Computed values

Task: estimate the SevenNet-l3i5+D3(BJ) (machine-learned potential) result for Lu2Zr2O7 (space group C2/m).
Answer: volume of the unit cell (22 atoms) 345.3 Å³

Q: What does PET-OMat-S (machine-learned potential) give for YAuSn (space group P63mc)?
A: The volume of the unit cell is 143.2 Å³ and the number of formula units Z is 2.

Task: estimate the DFT-r2SCAN result for NbAl (space group Cmmm).
Answer: unit cell volume (4 atoms) 66.72 Å³

Q: What does DFT-r2SCAN give for trigonal Be2AlO2N (space group No. 164)?
A: The unit cell volume is 45.18 Å³ and the number of atoms in the cell is 6.

Task: estimate the WC result for rhombohedral calcium hafnium sulfide (space group No. 155).
Answer: cell volume V (hexagonal axes) 688.4 Å³ and number of formula units Z 6

Q: What does DFT (LDA) give for monoclinic HfZrTaN3 (space group No. 15)?
A: The unit-cell volume is 263.6 Å³ and the number of formula units Z is 4.

Task: estimate the DFT-HSE06 result for defect chalcopyrite cadmium gallium telluride.
Answer: cell volume (14 atoms) 461.0 Å³ and volume per atom 32.93 Å³

Task: estimate the DFT-r2SCAN result for orthorhombic Ta2Ru3Pd3 (space group No. 47).
Answer: unit cell volume 118.2 Å³, number of formula units Z 1 and volume per atom 14.77 Å³